Simulation summary

compound, symmetry, system, method, result
AlPdPt2, Fmmm, -, PBEsol+DMFT, electronic specific heat coefficient 5.104 mJ/(mol K²)
eta-Co6W6C, -, -, DFT-r2SCAN, gravimetric heat capacity (T = 300 K) 0.206 J/(g K); molar electronic heat capacity Ce 8 J/(mol K)
FeV2, P-3m1, at 2.5 GPa, PBEsol+DMFT, electronic specific heat coefficient 4.575 mJ/(mol K²)
Pt4NbZr, C2/m, -, DFT-r2SCAN, E_hull 55 meV atom⁻¹; cohesive energy per atom 6.74 eV per atom; total DOS at the Fermi energy 0.30 per eV per atom; unrenormalised electronic heat capacity coefficient 4.20 mJ/(mol K²); mass per unit volume 15.84 g/cm³; formation energy with SOC -0.895 eV per atom